Computed values

[DFT (r2SCAN)] Ho4Mn3RuSi4 (space group Pm), wavelength: 555, thickness: 200: minimum principal-axis plasma energy ħω_p,min = 0.90 eV, ratio of the second-largest to the largest principal plasma energy = 0.54, reflectance at 555 nm = 49 %, localized surface plasmon resonance quality factor −ε_1/ε_2 at 555 nm = 0.00, color coordinate L* = 75.3, a* = -1